First-principles data

DFT (r2SCAN) run on intermetallic EuTl₃ (space group Pm3̄m), 151Eu Mössbauer spectrum finished: isomer shift (IS) at the Eu site relative to EuF₃ = -9.9 mm/s, e²qQ for Eu = 0.00 mm/s